compound, space group, method, result
LaScMgZn, "P4mm, no. 99", r²SCAN, mean La Bader volume 28.6 Å^3; mean Sc Bader volume 15.5 Å^3; mean Mg Bader volume 24.6 Å^3; mean Zn Bader volume 30.1 Å^3
KIn(C2O4)2·4H2O, "I4_1/a, no. 88", r2SCAN+rVV10, mean K Bader volume 19.0 Å^3; mean In Bader volume 11.1 Å^3; mean H Bader volume 2.0 Å^3; mean C Bader volume 5.3 Å^3; mean O Bader volume 16.6 Å^3
V2Co, P42/mnm, r²SCAN, mean V Bader volume 11.0 Å^3; mean Co Bader volume 14.2 Å^3
Cs3YF6, "I4/mmm, no. 139", r²SCAN, mean Cs Bader volume 39.4 Å^3; mean Y Bader volume 12.3 Å^3; mean F Bader volume 19.1 Å^3
C4H12Cl2FeO4, P21/c, r2SCAN+rVV10, mean Fe Bader volume 9.9 Å^3; mean H Bader volume 4.6 Å^3; mean C Bader volume 7.6 Å^3; mean O Bader volume 14.7 Å^3; mean Cl Bader volume 29.5 Å^3
AgNO3, R-3c, r²SCAN, mean Ag Bader volume 18.9 Å^3; mean N Bader volume 6.0 Å^3; mean O Bader volume 13.5 Å^3
NiIr2F8, C2/m, r2SCAN+U, mean Ni Bader volume 9.2 Å^3; mean Ir Bader volume 13.1 Å^3; mean F Bader volume 11.7 Å^3
Rb3TlOs2O8, P-3m1, r²SCAN, mean Rb Bader volume 26.9 Å^3; mean Tl Bader volume 26.6 Å^3; mean Os Bader volume 14.5 Å^3; mean O Bader volume 18.3 Å^3
Mg17IrZn11, Cm, r²SCAN, mean Mg Bader volume 7.6 Å^3; mean Ir Bader volume 44.5 Å^3; mean Zn Bader volume 31.6 Å^3
VS2Cl2, "C2/m, no. 12", r2SCAN+rVV10, mean V Bader volume 8.7 Å^3; mean S Bader volume 22.3 Å^3; mean Cl Bader volume 24.7 Å^3
La3RuIn3Ge2, P-62m, r²SCAN, mean La Bader volume 23.5 Å^3; mean Ru Bader volume 23.7 Å^3; mean In Bader volume 23.5 Å^3; mean Ge Bader volume 28.9 Å^3
Mn2Ni3Si, "P6_3/mmc, no. 194", r²SCAN, mean Mn Bader volume 11.3 Å^3; mean Ni Bader volume 12.3 Å^3; mean Si Bader volume 12.1 Å^3
Li4InRh3O8, "R-3m, no. 166", r²SCAN, mean Li Bader volume 3.1 Å^3; mean In Bader volume 10.9 Å^3; mean Rh Bader volume 11.8 Å^3; mean O Bader volume 12.1 Å^3
HfZrAgAu, "P4mm, no. 99", r²SCAN, mean Hf Bader volume 17.5 Å^3; mean Zr Bader volume 17.2 Å^3; mean Ag Bader volume 20.0 Å^3; mean Au Bader volume 23.0 Å^3
Zr2Zn15Al2, "R-3m, no. 166", r²SCAN, mean Zr Bader volume 16.8 Å^3; mean Zn Bader volume 14.8 Å^3; mean Al Bader volume 14.0 Å^3
KMnInCl4, "P2_1/m, no. 11", r2SCAN+U+rVV10, mean K Bader volume 21.2 Å^3; mean Mn Bader volume 13.5 Å^3; mean In Bader volume 30.5 Å^3; mean Cl Bader volume 34.0 Å^3